Compound	Symmetry	Method	Result
HgBe₄Se₂Te₃	R3m, rhombohedral	r2SCAN meta-GGA	volume of the conventional unit cell (hexagonal axes, 30 atoms) 682.4 Å³
chalcopyrite CuInTe₂	-	r2SCAN meta-GGA	cell volume V 485.0 Å³; number of formula units Z 4
Li-Rh-Ga compound LiRhGa₂	Fm-3m, cubic	r2SCAN meta-GGA	conventional cell volume 216.8 Å³; number of formula units Z 4; volume per atom 13.55 Å³
lanthanum scandium tin nitride (La₂Sc₂Sn₂N)	I4/mmm, tetragonal	rSCAN	cell volume 344.3 Å³; number of formula units Z 2; volume per atom 24.59 Å³
iron vanadium selenide (Fe₂VSe₃)	P2₁/m, monoclinic	r2SCAN+rVV10	cell volume (12 atoms) 242.0 Å³; volume per atom 20.17 Å³
Si₃Sb₄	P6₃/m, hexagonal	PET-OMat-S (machine-learned potential)	conventional cell volume 461.5 Å³; number of formula units Z 2
AgHgPTe4	Pc	r2SCAN meta-GGA	conventional cell volume 435.2 Å³; number of formula units Z 2
HfTaSi₂C₄	P3m1, trigonal	vdW-DF-cx	volume of the unit cell (8 atoms) 101.1 Å³